Calculated properties

formula	symmetry	system	functional	remark	result
Sc<sub>4</sub>NiPd<sub>2</sub>Zn	R-3m	-	r²SCAN	metallic, and in good metals electrons carry most of the heat	K/G 3.29; longitudinal wave speed c<sub>L</sub> 5.00 km/s; transverse elastic wave velocity v<sub>t</sub> 2.32 km/s; mean sound speed 2.62 km/s; Debye temperature 300 K; lower limit of lattice thermal conductivity 0.80 W/mK
HfRu3B	Pm-3m	(210) surface	r²SCAN	-	surface energy γ 3.0 J/m^2
TiMnAl<sub>2</sub>	P4/mmm	-	HSE	-	computed band gap 0.0 eV
NbMnFeSi	F-43m	-	HSE	-	computed lowest direct bandgap 1.28 eV; computed fundamental gap including spin–orbit effects 0.91 eV; computed minimum direct band gap with spin-orbit coupling 1.20 eV
C<sub>14</sub>H<sub>12</sub>N<sub>2</sub>O<sub>4</sub>	P-1	under 1.5 GPa	r2SCAN+D3(BJ)	-	average nearest-neighbor distance ⟨d<sub>NN</sub>⟩ 1.134 angstrom; smallest first-neighbour distance of hydrogen 1.077 angstrom
NiO<sub>2</sub>	I4<sub>1</sub>/amd	-	r²SCAN	doubtful: it includes the strain energy of another functional's geometry	E<sub>form</sub> -0.6 eV atom⁻¹
Rb<sub>2</sub>Se<sub>3</sub>	Cmc2<sub>1</sub>	-	HSE06 with spin–orbit coupling	-	S (undoped, 900 K) -797 uV/K
Bi8Se9	R-3m	-	r2SCAN+rVV10	-	1D u<sub>rms</sub>(Bi) at 298 K 0.123 angstrom; 1D u<sub>rms</sub>(Se) at 298 K 0.107 angstrom
C<sub>6</sub>H<sub>8</sub>N<sub>2</sub>NiO<sub>4</sub>S	Cmcm	-	HSE	-	computed band gap 3.8 eV
Sr<sub>2</sub>AuBiO<sub>6</sub>	C2/m	-	r2SCAN+D3(BJ)	doubtful: it includes the strain energy of another functional's geometry	E<sub>form</sub> -1.8 eV atom⁻¹
Pt<sub>5</sub>Ni<sub>7</sub>	P2	-	r²SCAN	doubtful: it includes the strain energy of another functional's geometry	E<sub>form</sub> -0.1 eV atom⁻¹
Mn<sub>5</sub>Co<sub>6</sub>Ge	Immm	-2% uniaxial deformation along [001]	r²SCAN	-	net spin moment 1.8 μB/atom